Calculations on rhombohedral Mg2Rh3In2 (R-3m) with r²SCAN yield a plasma frequency ωp of 4.88 eV, a vF,rms of 6.37 ×10⁵ m/s, a product of resistivity and mean free path of 14.3 ×10⁻¹⁶ Ω m², a lowest plasma frequency ωp of 4.55 eV, a largest principal plasma frequency of 5.03 eV and a ρλ product along the best axis of 13.2 ×10⁻¹⁶ Ω m².

With the learned potential PET-MAD, at its own relaxed structure and not DFT's, we obtain for tetragonal Ta2Ru (P4/mmm) a volume V after geometry optimisation with a machine-learned force field of 16.50 Å3/atom, a formation energy ΔEf with structures relaxed and evaluated by a machine-learned interatomic potential of -0.287 eV atom⁻¹ and a MLIP energy above competing phases (MLIP-relaxed structures) of 36 meV/atom.